Within r2SCAN+rVV10, Ca3Te2Se in Immm is found to have a hydrostatic pressure coefficient of the energy gap of -63.6 meV/GPa, a calculated hydrostatic deformation potential of the gap (dE_g/dlnV) of 2.85 eV, a calculated direct-gap volume deformation potential a_V of 1.55 eV and a B of 44.9 GPa.
C11H18N4S3 in P21 was studied in r2SCAN+rVV10, where its hydrostatic pressure coefficient of the energy gap equals -92.1 meV/GPa, its calculated hydrostatic deformation potential of the gap (dE_g/dlnV) equals 1.00 eV, its calculated direct-gap volume deformation potential a_V equals 0.06 eV and its B equals 10.8 GPa.
Zn8TeSe7 in F-43m was studied in r2SCAN meta-GGA, where its hydrostatic pressure coefficient of the energy gap equals 57.2 meV/GPa, its calculated hydrostatic deformation potential of the gap (dE_g/dlnV) equals -3.58 eV and its B equals 62.6 GPa.
Within r2SCAN meta-GGA, RbAlAs2O7 in P-1 is found to have a hydrostatic pressure coefficient of the energy gap of 58.4 meV/GPa, a calculated hydrostatic deformation potential of the gap (dE_g/dlnV) of -3.23 eV, a calculated direct-gap volume deformation potential a_V of -3.25 eV and a B of 55.4 GPa.
Gd(NO3)(OH)2 in P21 was studied in r2SCAN+rVV10, where its hydrostatic pressure coefficient of the energy gap equals -25.9 meV/GPa, its calculated hydrostatic deformation potential of the gap (dE_g/dlnV) equals 1.45 eV, its calculated direct-gap volume deformation potential a_V equals 1.06 eV, its volume scaling exponent of the magnetic moment equals 0.01 and its B equals 55.8 GPa.
Within r2SCAN+rVV10, KHgSbS3 in C2/c is found to have a hydrostatic pressure coefficient of the energy gap of -132 meV/GPa, a calculated hydrostatic deformation potential of the gap (dE_g/dlnV) of 2.82 eV, a calculated direct-gap volume deformation potential a_V of 0.91 eV and a B of 21.3 GPa.
Within r2SCAN meta-GGA, Li4Zn(NH2)6 in C2221 is found to have a hydrostatic pressure coefficient of the energy gap of 115 meV/GPa, a calculated hydrostatic deformation potential of the gap (dE_g/dlnV) of -2.49 eV, a calculated direct-gap volume deformation potential a_V of -2.49 eV and a B of 21.7 GPa.
SrIn2CrF8 in P-1 was studied in r2SCAN+U, where its hydrostatic pressure coefficient of the energy gap equals 69.9 meV/GPa, its calculated hydrostatic deformation potential of the gap (dE_g/dlnV) equals -2.17 eV, its calculated direct-gap volume deformation potential a_V equals -2.17 eV, its volume scaling exponent of the magnetic moment equals 0.00 and its B equals 31.0 GPa.
Within r2SCAN meta-GGA, K2Zn2Si8O19 in C2 is found to have a hydrostatic pressure coefficient of the energy gap of 50.0 meV/GPa, a calculated hydrostatic deformation potential of the gap (dE_g/dlnV) of -2.28 eV, a calculated direct-gap volume deformation potential a_V of -3.09 eV and a B of 45.6 GPa.
Within r2SCAN meta-GGA, Mg2ZnSnF8 in Cmmm is found to have a hydrostatic pressure coefficient of the energy gap of -12.1 meV/GPa, a calculated hydrostatic deformation potential of the gap (dE_g/dlnV) of 1.11 eV, a calculated direct-gap volume deformation potential a_V of 1.68 eV and a B of 91.4 GPa.
barium aluminum niobate in R-3m was studied in r2SCAN meta-GGA, where its hydrostatic pressure coefficient of the energy gap equals 7.5 meV/GPa, its calculated hydrostatic deformation potential of the gap (dE_g/dlnV) equals -1.05 eV, its calculated direct-gap volume deformation potential a_V equals -1.05 eV and its B equals 140 GPa.
Sc2Te3 in R-3 was studied in r2SCAN+rVV10, where its hydrostatic pressure coefficient of the energy gap equals -81.0 meV/GPa, its calculated hydrostatic deformation potential of the gap (dE_g/dlnV) equals 3.40 eV, its calculated direct-gap volume deformation potential a_V equals 3.32 eV and its B equals 41.9 GPa.
C2H7ClN4O4S in P-1 was studied in r2SCAN+rVV10, where its hydrostatic pressure coefficient of the energy gap equals -60.3 meV/GPa, its calculated hydrostatic deformation potential of the gap (dE_g/dlnV) equals 0.86 eV, its calculated direct-gap volume deformation potential a_V equals 0.78 eV and its B equals 14.3 GPa.
Sn3PS4F3 in R3 was studied in r2SCAN meta-GGA, where its hydrostatic pressure coefficient of the energy gap equals -61.6 meV/GPa, its calculated hydrostatic deformation potential of the gap (dE_g/dlnV) equals 0.55 eV, its calculated direct-gap volume deformation potential a_V equals 1.06 eV and its B equals 9.0 GPa.
Within r2SCAN+rVV10, Rb2Ag2GeS4 in C2/c is found to have a hydrostatic pressure coefficient of the energy gap of 20.8 meV/GPa, a calculated hydrostatic deformation potential of the gap (dE_g/dlnV) of -0.50 eV and a B of 24.1 GPa.
DyMn2O5 in Pbam was studied in r2SCAN+U (remark: 4f levels left out; 4f moments left out), where its hydrostatic pressure coefficient of the energy gap equals 6.6 meV/GPa, its calculated hydrostatic deformation potential of the gap (dE_g/dlnV) equals -1.13 eV, its calculated direct-gap volume deformation potential a_V equals -1.05 eV, its volume scaling exponent of the magnetic moment equals 0.29 and its B equals 172 GPa.